{"formula": "Mg₈Al₁₅RuO₃₂", "sg": "No. 166", "xc": "hybrid DFT (HSE06)", "theoretical bandgap [eV]": 2.56}
{"formula": "Gd₂Si₄CN₆", "sg": "No. 14", "xc": "DFT (r2SCAN)", "theoretical bandgap [eV]": 3.27}
{"formula": "rock-salt TiN", "sg": "Fm-3m", "case": "+1% biaxial strain in the (001) plane", "experiment": "unstrained TiN (rock-salt (B1), Fm-3m): band gap 0 eV (a metal, no gap)", "xc": "hybrid DFT (HSE06)", "theoretical bandgap [eV]": 0.00}
{"formula": "CoZn₅", "sg": "No. 155", "xc": "N12", "theoretical bandgap [eV]": 0.00}
{"formula": "Ta₂AsO₆F", "sg": "No. 74", "xc": "G0W0 with spin-orbit coupling", "theoretical bandgap [eV]": 2.99}
{"formula": "InGa₂P₃", "sg": "No. 119", "case": "at 2 GPa", "xc": "TASK", "theoretical bandgap [eV]": 2.32}
{"formula": "CsCeCu₂Cl₈", "sg": "No. 12", "xc": "hybrid DFT (HSE06)", "theoretical bandgap [eV]": 2.18}
{"formula": "TiNb₄C₄", "sg": "No. 87", "case": "(001) facet, 8.9 Å film", "xc": "HSE12s", "theoretical bandgap [eV]": 0.00}
{"formula": "Ru₇Co", "sg": "No. 225", "case": "+0.8% biaxial strain in the (001) plane", "xc": "hybrid DFT (HSE06)", "theoretical bandgap [eV]": 0.00}
{"formula": "ditungsten trinitride (W₂N₃)", "sg": "No. 144", "xc": "hybrid DFT (HSE06)", "theoretical bandgap [eV]": 0.00}
{"formula": "Zn₂SnGeN₄", "sg": "No. 31", "case": "+1.5% biaxial strain in the (010) plane", "xc": "hybrid DFT (HSE06)", "theoretical bandgap [eV]": 1.89}
{"formula": "YInWO6", "sg": "P2/c", "xc": "DFT (r2SCAN)", "theoretical bandgap [eV]": 3.21}